First-principles data

At the r²SCAN+U level, NiSb(PO4)2 (space group P2_1/m) shows a conduction-band effective mass of 1.50 mₑ.

At the r²SCAN+rVV10 level, SrEuAuSb (space group F-43m) shows a conduction-band effective mass of 0.15 mₑ.

According to DFT-r2SCAN, FrAuS (space group Cmcm) has a conduction-band effective mass of 0.29 mₑ.

According to DFT-r2SCAN, Li2PaNpN4 (space group I-4m2) has a conduction-band effective mass of 5.50 mₑ.

At the DFT-r2SCAN level, Cd2Zn4S5Te (space group P3) (-1.5% (0001) biaxial strain) shows a conduction-band effective mass of 0.17 mₑ.

According to HISS, Fr2Na3I2Cl3 (space group Cm) has a conduction-band effective mass of 0.35 mₑ.

According to DFT-PBEsol, RbInAsH (space group P6_3mc) has a conduction-band effective mass of 0.07 mₑ.

According to DFT-r2SCAN, AgTcF5 (space group C2/c) has a conduction-band effective mass of 1.50 mₑ.

According to r²SCAN+rVV10, Cs2SnTeS2 (space group C2/m) has a conduction-band effective mass of 0.76 mₑ.

At the r²SCAN+rVV10 level, C10H10O4 (space group P-1) shows a conduction-band effective mass of 3.90 mₑ.

At the r²SCAN+rVV10 level, Pb2Zr3S8 (space group C2/m) shows a conduction-band effective mass of 0.64 mₑ.

According to DFT-r2SCAN, Li2GeO3 (space group Imm2) has a conduction-band effective mass of 0.48 mₑ.

According to r²SCAN+rVV10, Cs5PmO4 (space group Pmmn) has a conduction-band effective mass of 0.51 mₑ.

At the r²SCAN+U level, AcCoTcO6 (space group P312) shows a conduction-band effective mass of 7.30 mₑ.

According to DFT (LDA), SnSc2Te4 (space group R-3m) has a conduction-band effective mass of 0.97 mₑ.

At the DFT-r2SCAN level, CaTeO4 (space group Pbcn) shows a conduction-band effective mass of 0.58 mₑ.